Calculated properties

Calculations on Li2PdO3 in C2/m, #12 with r2SCAN+SOC yield a valence-band spin splitting of 0.00 meV, a coefficient α of the SOC-induced valence-band spin splitting of 0.00 eV Å, a SOC-induced conduction-band spin splitting of 0.00 meV and a conduction-band spin-splitting coefficient α of 0.00 eV Å.

Calculations on Se on Te's site in Nb2SiTe4 in P21/c (site 4e at 0.12 0.73 0.88, in the growth that favours it most) with r2SCAN+rVV10 with HSE06 band edges yield a formation energy at the VBM for charge state +2 of 0.69 eV and a formation energy at the VBM for charge state 0 of 0.07 eV.

Calculations on HfPdZnSi2 in I-4m2, #119 with HSE06 yield a theoretical band-gap energy of 0.00 eV.

With r2SCAN, we obtain for Sn7S2Se2Te3 in R-3m, #166 a theoretical density of 5.992 g/cm^3, an avg. NN distance r_NN of 3.018 Å, a lattice parameter a of 4.326 Å, a unit-cell edge length c of 73.67 Å and a mean distance between the tin site and the 6 closest atoms of 3.055 Å.

With a symmetry test for piezoelectricity, we obtain for rutile (TiO2) a maximum energy harvesting figure of merit e31,f²/ε of 0.0 GPa, a d_h of 0.0 pC/N, a maximum shear-mode piezoelectric charge coefficient of 0.0 pC/N and a max. thickness-shear k² of 0.0 %.

Calculations on InRuO4 in P21/c, #14 with r2SCAN and HSE06 yield a highest polar LO phonon frequency of 779 cm-1.

Calculations on Fe5N in Pbam, #55 with r2SCAN yield a formation energy from the elements of -0.06 eV/atom.

With r2SCAN, we obtain for CuI in P-3m1 a formation energy from the elements of -0.20 eV/atom. Experimentally, CuI (F-43m) has a formation enthalpy of -67.8 kJ/mol (298.15 K).

With r2SCAN, we obtain for La3CoIn in C2/m, #12 an electric field gradient (EFG) V_zz at cobalt nuclei of 7.81 ×10²¹ V/m², a Co quadrupolar asymmetry parameter η_Q of 0.50, a modulus of the cobalt nuclear quadrupole coupling e²Qq/h of 79.3 MHz, a maximum cobalt nuclear quadrupole resonance (NQR) frequency of 16.6 MHz, an electric field gradient (EFG) V_zz at indium nuclei of 4.86 ×10²¹ V/m² and an In quadrupolar asymmetry parameter η_Q of 0.12.

Calculations on Ge9C in R3m (-0.8% uniaxial strain along [0001]) with r2SCAN (remark: without LO-TO splitting) yield an ω_max(Γ) of 643 cm-1.

Calculations on NaMnF3 in Pnma with r2SCAN+U yield an elastic tensor component C11 of 126 GPa, an elastic tensor component C12 of 43.7 GPa, an elastic tensor component C13 of 55.1 GPa, an elastic tensor component C22 of 108 GPa, an elastic tensor component C23 of 40.0 GPa and an elastic tensor component C33 of 95.8 GPa.

With Eliashberg theory (on r2SCAN's linear response, with PBEsol's spin-orbit correction), we obtain for Pd2AuBe3 in P-3m1, #164 (spin-orbit: if heavy) a clean-limit coherence length (r2SCAN, with any SOC correction) of 348 nm, a relative spread of the superconducting gap over the Fermi surface (r2SCAN, with any SOC correction) of 32 % and a λ⟨ω²⟩ (r2SCAN, with any SOC correction) of 346 meV².